| Formula | Space group | Theory | Formation energy [eV per atom] | experimental value |
|---|---|---|---|---|
| Cs2NaGaH6 | Fm-3m, cubic | GGA-PBEsol | -0.2 | - |
| EuFe2Ge2 | I4/mmm, tetragonal | r²SCAN | -0.3 | - |
| mercuric tungstate | P2/c, monoclinic | r²SCAN | -1.7 | HgWO4 (C2/c): formation enthalpy = -937 kJ/mol (298 K) |
| CaIn7Sn | Cmmm | r²SCAN | -0.2 | - |
| RbNaS | P4/nmm, tetragonal | GGA-PBE | -1.1 | - |
| rubidium stannate | Cmcm, orthorhombic | r²SCAN | -1.8 | - |
| SrPtCd2 | Cmcm, orthorhombic | r²SCAN | -0.6 | - |
| YSbOI | R3m, rhombohedral | r²SCAN | -2.2 | - |
| KZnScSe3 | Cmcm, orthorhombic | r2SCAN+rVV10 | -1.5 | - |
| RbNiO3 | P63/mmc, hexagonal | r2SCAN+U | -0.9 | - |
| InTiAlP3 | P3m1, trigonal | GGA-PBEsol | -0.3 | - |
| orthorhombic germanium(II) sulfide | - | r2SCAN+rVV10 | -0.3 | formation enthalpy = -69 kJ/mol (298 K) |